{"compound": "full-Heusler Fe2NbAl(100) surface", "system": "outermost layer a half layer of Fe, subsurface NbAl", "method": "r2SCAN meta-GGA", "specific surface energy [J/m2]": 3.62}
{"compound": "Ba2MgP2(100) surface", "space_group": "No. 36", "system": "4.4 Å film", "method": "DFT (PBEsol)", "specific surface energy [J/m2]": 0.63}
{"compound": "CeY3S6(100) surface", "space_group": "No. 11", "system": "outermost layer Ce, subsurface S", "method": "r2SCAN meta-GGA", "specific surface energy [J/m2]": 1.08}
{"compound": "AuGa(11-20) surface", "space_group": "No. 194", "system": "7.7 Å film", "method": "PET-OMat-S (machine-learned potential)", "specific surface energy [J/m2]": 0.63}